Computed values

formula & space group & system & functional & remark & result \\
\hline
Sr2Pd3AgGe4 & P-4m2, #115 & - & r²SCAN & - & absorptive part of the interband relative permittivity at 0.5 eV 71; absorptive part of the interband relative permittivity at 0.75 eV 45; absorptive part of the interband relative permittivity at 1 eV 33; absorptive part of the interband relative permittivity at 1.25 eV 23; absorptive part of the interband relative permittivity at 1.5 eV 18; absorptive part of the interband relative permittivity at 2 eV 9.3 \\
C18H12Cl4 & P2_1/c, #14 & - & r2SCAN+rVV10 shifted to the HSE06 gap & - & calculated absorption onset relative to the band gap 0.00 eV; direct absorption edge (α = 10 μm⁻¹) 2.38 eV; direct optical absorption coefficient α at λ = 589 nm 0.00 per μm \\
Cu2NpI6 & C2/m, #12 & - & r2SCAN+rVV10 & - & net magnetic moment of the monolayer 3.16 μB per formula unit; layer thickness between outermost atomic planes 4.09 Å; basal spacing of the crystal 6.76 Å; distance of closest approach between atoms of different layers 4.16 Å \\
MgPt4 & Imma & - & r²SCAN & - & R at λ = 450 nm 65 %; R at λ = 550 nm 67 %; R at λ = 633 nm 70 %; R at λ = 650 nm 71 % \\
NaAuO2 & Cmcm & +3% uniaxial strain along [010] & PBEsol & doubtful & directional harmonic mean hole mass ⟨1/mh*⟩⁻¹ 2.116 m_0 \\
ScMnSi & Pnma, #62 & - & r²SCAN & - & density of electronic states g(E) within roughly 0.4 eV on either side of the Fermi level 0.646 states/eV per atom; maximum site-projected spin moment 3.050 Bohr magnetons \\
C6H21BN3P & Cc, #9 & - & r2SCAN+D3(BJ) & - & calculated lowest direct band-gap energy E_dir 5.304 eV \\
hcp hafnium metal & P6_3/mmc, #194 & - & r²SCAN & - & unscreened intraband plasma energy 4.28 eV; minimum unscreened ħω_p over polarizations 4.21 eV; lowest plasmon excitation energy 9.27 eV; solar-weighted absorptance of an optically thick sample 43 %; T_vis of a 10 nm film 17 %; hyperbolic window width 0.00 eV \\
SrNb5O13 & Pbcm & - & r²SCAN & - & density of electronic states at εF 0.11 per eV per atom \\
Na4Fe3AlO8 & P1, #1 & - & r2SCAN+U & - & highest magnetic moment on any atom 3.75 Bohr magnetons; magnetisation μ0M 0.00 T; ferromagnetic stabilization energy relative to the lowest competing magnetic order -191 meV per magnetic atom \\
VO(PO4) & P4/n & - & r2SCAN+rVV10 & - & nearest-neighbour bond length d(P–O) 1.54 Å; nearest-neighbour bond length d(V–O) 1.57 Å \\
CdSe (cadmium(II) selenide) & P6_3mc, #186 & at 300 kelvin & r2SCAN+rVV10 & - & lattice thermal conductivity along the a axis within a single 100 nm grain 2.8 W m-1 K-1; κL along b in a single 100 nm grain 2.8 W m-1 K-1; c-axis lattice thermal conductivity of a single 100 nm grain 2.6 W m-1 K-1 \\
DyMgSn & I4/mmm, #139 & - & r²SCAN & - & ωp (E ∥ a) 3.6 eV; plasma energy along the c axis 2.2 eV \\
Mg2TiSnO6 & R3, #146 & - & r²SCAN & - & largest linear electro-optic coefficient 9.28 pm/V; max. electro-optic FOM (n³r) 80.8 pm/V; maximum electro-optic figure of merit n³r/ε (ε along the field) 4.36 pm/V \\
Zr2N & I4_1/amd, #141 & - & r²SCAN & - & magnitude of the N quadrupole coupling constant 0.190 MHz; position of the highest-frequency peak in the nitrogen NQR spectrum 0.143 MHz \\
CsBC3BrF9 & P2_13, #198 & - & r²SCAN & - & ΔEf -1.77 eV/atom \\